Computed values

| compound | symmetry | case | theory | remark | result |
|---|---|---|---|---|---|
| LaTa3O9 | Pnma | n-type conduction | r2SCAN + spin-orbit coupling | - | Seebeck coefficient at 600 K and a carrier concentration of 1e+18 cm⁻³ -725 μV K⁻¹; Seebeck coefficient at 600 K and a carrier concentration of 1e+19 cm⁻³ -527 μV K⁻¹; Seebeck coefficient at 600 K and a carrier concentration of 1e+20 cm⁻³ -328 μV K⁻¹; Seebeck coefficient at 600 K and a carrier concentration of 1e+21 cm⁻³ -127 μV K⁻¹ |
| B2 ScIr | - | p-type conduction | HSE06 + spin-orbit coupling | - | Seebeck coefficient at 600 K and a carrier concentration of 1e+18 cm⁻³ 27 μV K⁻¹; Seebeck coefficient at 600 K and a carrier concentration of 1e+19 cm⁻³ 28 μV K⁻¹; Seebeck coefficient at 600 K and a carrier concentration of 1e+20 cm⁻³ 31 μV K⁻¹; Seebeck coefficient at 600 K and a carrier concentration of 1e+21 cm⁻³ 46 μV K⁻¹ |
| C4H14CdCl4N2 | P21/c | p-type conduction | r2SCAN + spin-orbit coupling | - | Seebeck coefficient at 600 K and a carrier concentration of 1e+18 cm⁻³ 759 μV K⁻¹; Seebeck coefficient at 600 K and a carrier concentration of 1e+19 cm⁻³ 561 μV K⁻¹; Seebeck coefficient at 600 K and a carrier concentration of 1e+20 cm⁻³ 362 μV K⁻¹; Seebeck coefficient at 600 K and a carrier concentration of 1e+21 cm⁻³ 158 μV K⁻¹ |
| Cu2P7 | C2/m | p-type conduction | r2SCAN + spin-orbit coupling | The undoped crystal's own electrons and holes change the coefficient by 10 μV/K or more up to 10¹⁸ per cm³ at 900 K, and the second set's often at heavier doping and lower temperature too. Those values hang on the gap, and on giving electrons and holes the same relaxation time. r2SCAN usually makes a gap too narrow | Seebeck coefficient at 600 K and a carrier concentration of 1e+18 cm⁻³ 527 μV K⁻¹; Seebeck coefficient at 600 K and a carrier concentration of 1e+19 cm⁻³ 332 μV K⁻¹; Seebeck coefficient at 600 K and a carrier concentration of 1e+20 cm⁻³ 162 μV K⁻¹; Seebeck coefficient at 600 K and a carrier concentration of 1e+21 cm⁻³ 70 μV K⁻¹ |
| Sr2TaN3 | Cmc21 | holes | HSE06 + spin-orbit coupling | - | Seebeck coefficient at 600 K and a carrier concentration of 1e+18 cm⁻³ 785 μV K⁻¹; Seebeck coefficient at 600 K and a carrier concentration of 1e+19 cm⁻³ 587 μV K⁻¹; Seebeck coefficient at 600 K and a carrier concentration of 1e+20 cm⁻³ 389 μV K⁻¹; Seebeck coefficient at 600 K and a carrier concentration of 1e+21 cm⁻³ 198 μV K⁻¹ |
| B32 LiGa | - | n-type conduction | r2SCAN + spin-orbit coupling | The undoped crystal's own electrons and holes change the coefficient by 10 μV/K or more up to 10²¹ per cm³ at 300 K, up to 10²¹ at 600 K and up to 10²¹ at 900 K, and the second set's often at heavier doping and lower temperature too. Those values hang on the overlap, and on giving electrons and holes the same relaxation time. r2SCAN can close a real gap. HSE06 gives these bands no gap | Seebeck coefficient at 600 K and a carrier concentration of 1e+18 cm⁻³ -10 μV K⁻¹; Seebeck coefficient at 600 K and a carrier concentration of 1e+19 cm⁻³ -11 μV K⁻¹; Seebeck coefficient at 600 K and a carrier concentration of 1e+20 cm⁻³ -20 μV K⁻¹; Seebeck coefficient at 600 K and a carrier concentration of 1e+21 cm⁻³ -67 μV K⁻¹ |
| AgCd2AlO4 | I-42m | n-type conduction | HSE06 + spin-orbit coupling | - | Seebeck coefficient at 600 K and a carrier concentration of 1e+18 cm⁻³ -421 μV K⁻¹; Seebeck coefficient at 600 K and a carrier concentration of 1e+19 cm⁻³ -230 μV K⁻¹; Seebeck coefficient at 600 K and a carrier concentration of 1e+20 cm⁻³ -80 μV K⁻¹ |
| Na4Ti5O12 | C2/m | n-type conduction | HSE06 + spin-orbit coupling | - | Seebeck coefficient at 600 K and a carrier concentration of 1e+18 cm⁻³ -780 μV K⁻¹; Seebeck coefficient at 600 K and a carrier concentration of 1e+19 cm⁻³ -581 μV K⁻¹; Seebeck coefficient at 600 K and a carrier concentration of 1e+20 cm⁻³ -383 μV K⁻¹; Seebeck coefficient at 600 K and a carrier concentration of 1e+21 cm⁻³ -185 μV K⁻¹ |
| Sr2CaWO6 | I4/m | electrons | r2SCAN + spin-orbit coupling | - | Seebeck coefficient at 600 K and a carrier concentration of 1e+18 cm⁻³ -707 μV K⁻¹; Seebeck coefficient at 600 K and a carrier concentration of 1e+19 cm⁻³ -509 μV K⁻¹; Seebeck coefficient at 600 K and a carrier concentration of 1e+20 cm⁻³ -314 μV K⁻¹; Seebeck coefficient at 600 K and a carrier concentration of 1e+21 cm⁻³ -141 μV K⁻¹ |
| Ga2Se2S | Cc | n-type conduction | r2SCAN + spin-orbit coupling | - | Seebeck coefficient at 600 K and a carrier concentration of 1e+18 cm⁻³ -396 μV K⁻¹; Seebeck coefficient at 600 K and a carrier concentration of 1e+19 cm⁻³ -207 μV K⁻¹; Seebeck coefficient at 600 K and a carrier concentration of 1e+20 cm⁻³ -76 μV K⁻¹ |
| ordered CaSe0.25S0.75 | P4/mmm | n-type conduction | r2SCAN + spin-orbit coupling | - | Seebeck coefficient at 600 K and a carrier concentration of 1e+18 cm⁻³ -591 μV K⁻¹; Seebeck coefficient at 600 K and a carrier concentration of 1e+19 cm⁻³ -393 μV K⁻¹; Seebeck coefficient at 600 K and a carrier concentration of 1e+20 cm⁻³ -204 μV K⁻¹; Seebeck coefficient at 600 K and a carrier concentration of 1e+21 cm⁻³ -65 μV K⁻¹ |
| Al2TeS2 | I41md | n-type conduction | HSE06 + spin-orbit coupling | - | Seebeck coefficient at 600 K and a carrier concentration of 1e+18 cm⁻³ -624 μV K⁻¹; Seebeck coefficient at 600 K and a carrier concentration of 1e+19 cm⁻³ -429 μV K⁻¹; Seebeck coefficient at 600 K and a carrier concentration of 1e+20 cm⁻³ -256 μV K⁻¹; Seebeck coefficient at 600 K and a carrier concentration of 1e+21 cm⁻³ -108 μV K⁻¹ |
| SbO(AsO4) | C2/c | n-type conduction | HSE06 + spin-orbit coupling | - | Seebeck coefficient at 600 K and a carrier concentration of 1e+18 cm⁻³ -475 μV K⁻¹; Seebeck coefficient at 600 K and a carrier concentration of 1e+19 cm⁻³ -280 μV K⁻¹; Seebeck coefficient at 600 K and a carrier concentration of 1e+20 cm⁻³ -111 μV K⁻¹ |
| Ca3SiO | Imma | p-type conduction | HSE06 + spin-orbit coupling | - | Seebeck coefficient at 600 K and a carrier concentration of 1e+18 cm⁻³ 502 μV K⁻¹; Seebeck coefficient at 600 K and a carrier concentration of 1e+19 cm⁻³ 314 μV K⁻¹; Seebeck coefficient at 600 K and a carrier concentration of 1e+20 cm⁻³ 142 μV K⁻¹; Seebeck coefficient at 600 K and a carrier concentration of 1e+21 cm⁻³ 46 μV K⁻¹ |
| KLi2As | Pmmn | holes | HSE06 + spin-orbit coupling | - | Seebeck coefficient at 600 K and a carrier concentration of 1e+18 cm⁻³ 596 μV K⁻¹; Seebeck coefficient at 600 K and a carrier concentration of 1e+19 cm⁻³ 398 μV K⁻¹; Seebeck coefficient at 600 K and a carrier concentration of 1e+20 cm⁻³ 205 μV K⁻¹; Seebeck coefficient at 600 K and a carrier concentration of 1e+21 cm⁻³ 59 μV K⁻¹ |
| InTaO3 | C2/m | p-type conduction | HSE06 + spin-orbit coupling | - | Seebeck coefficient at 600 K and a carrier concentration of 1e+18 cm⁻³ 736 μV K⁻¹; Seebeck coefficient at 600 K and a carrier concentration of 1e+19 cm⁻³ 538 μV K⁻¹; Seebeck coefficient at 600 K and a carrier concentration of 1e+20 cm⁻³ 339 μV K⁻¹; Seebeck coefficient at 600 K and a carrier concentration of 1e+21 cm⁻³ 140 μV K⁻¹ |
| Sb4O5Cl2 | P21/c | p-type conduction | HSE06 + spin-orbit coupling | - | Seebeck coefficient at 600 K and a carrier concentration of 1e+18 cm⁻³ 515 μV K⁻¹; Seebeck coefficient at 600 K and a carrier concentration of 1e+19 cm⁻³ 320 μV K⁻¹; Seebeck coefficient at 600 K and a carrier concentration of 1e+20 cm⁻³ 146 μV K⁻¹; Seebeck coefficient at 600 K and a carrier concentration of 1e+21 cm⁻³ 79 μV K⁻¹ |
| bismuthyl nitrate | Aem2 | p-type conduction | r2SCAN + spin-orbit coupling | The holes are so heavy that they may hop rather than move in bands, which the calculation assumes | Seebeck coefficient at 600 K and a carrier concentration of 1e+18 cm⁻³ 840 μV K⁻¹; Seebeck coefficient at 600 K and a carrier concentration of 1e+19 cm⁻³ 642 μV K⁻¹; Seebeck coefficient at 600 K and a carrier concentration of 1e+20 cm⁻³ 443 μV K⁻¹; Seebeck coefficient at 600 K and a carrier concentration of 1e+21 cm⁻³ 244 μV K⁻¹ |
| Ba3Te2S | P-3m1 | holes | HSE06 + spin-orbit coupling | - | Seebeck coefficient at 600 K and a carrier concentration of 1e+18 cm⁻³ 535 μV K⁻¹; Seebeck coefficient at 600 K and a carrier concentration of 1e+19 cm⁻³ 340 μV K⁻¹; Seebeck coefficient at 600 K and a carrier concentration of 1e+20 cm⁻³ 172 μV K⁻¹; Seebeck coefficient at 600 K and a carrier concentration of 1e+21 cm⁻³ 79 μV K⁻¹ |
| GeSb2Te4 | R3m | holes | HSE06 + spin-orbit coupling | - | Seebeck coefficient at 600 K and a carrier concentration of 1e+18 cm⁻³ 44 μV K⁻¹; Seebeck coefficient at 600 K and a carrier concentration of 1e+19 cm⁻³ 64 μV K⁻¹; Seebeck coefficient at 600 K and a carrier concentration of 1e+20 cm⁻³ 98 μV K⁻¹; Seebeck coefficient at 600 K and a carrier concentration of 1e+21 cm⁻³ 39 μV K⁻¹ |
| Ga2TiO5 | C2/c | holes | r2SCAN + spin-orbit coupling | - | Seebeck coefficient at 600 K and a carrier concentration of 1e+18 cm⁻³ 798 μV K⁻¹; Seebeck coefficient at 600 K and a carrier concentration of 1e+19 cm⁻³ 600 μV K⁻¹; Seebeck coefficient at 600 K and a carrier concentration of 1e+20 cm⁻³ 403 μV K⁻¹; Seebeck coefficient at 600 K and a carrier concentration of 1e+21 cm⁻³ 210 μV K⁻¹ |
| Hg2SnSiP4 | I-4 | electrons | r2SCAN + spin-orbit coupling | The undoped crystal's own electrons and holes change the coefficient by 10 μV/K or more up to 10¹⁸ per cm³ at 900 K, and the second set's often at heavier doping and lower temperature too. Those values hang on the gap, and on giving electrons and holes the same relaxation time. r2SCAN usually makes a gap too narrow. HSE06 gives these bands a gap of 1.17 eV | Seebeck coefficient at 600 K and a carrier concentration of 1e+18 cm⁻³ -269 μV K⁻¹; Seebeck coefficient at 600 K and a carrier concentration of 1e+19 cm⁻³ -123 μV K⁻¹; Seebeck coefficient at 600 K and a carrier concentration of 1e+20 cm⁻³ -98 μV K⁻¹ |
| Sn2Nb2O7 | C2/m | holes | HSE06 + spin-orbit coupling | - | Seebeck coefficient at 600 K and a carrier concentration of 1e+18 cm⁻³ 597 μV K⁻¹; Seebeck coefficient at 600 K and a carrier concentration of 1e+19 cm⁻³ 399 μV K⁻¹; Seebeck coefficient at 600 K and a carrier concentration of 1e+20 cm⁻³ 210 μV K⁻¹; Seebeck coefficient at 600 K and a carrier concentration of 1e+21 cm⁻³ 72 μV K⁻¹ |
| Ba2GeTe2Se2 | P21/m | p-type conduction | r2SCAN + spin-orbit coupling | The undoped crystal's own electrons and holes change the coefficient by 10 μV/K or more up to 10¹⁸ per cm³ at 900 K, and the second set's often at heavier doping and lower temperature too. Those values hang on the gap, and on giving electrons and holes the same relaxation time. r2SCAN usually makes a gap too narrow. HSE06 gives these bands a gap of 1.42 eV | Seebeck coefficient at 600 K and a carrier concentration of 1e+18 cm⁻³ 523 μV K⁻¹; Seebeck coefficient at 600 K and a carrier concentration of 1e+19 cm⁻³ 328 μV K⁻¹; Seebeck coefficient at 600 K and a carrier concentration of 1e+20 cm⁻³ 153 μV K⁻¹; Seebeck coefficient at 600 K and a carrier concentration of 1e+21 cm⁻³ 41 μV K⁻¹ |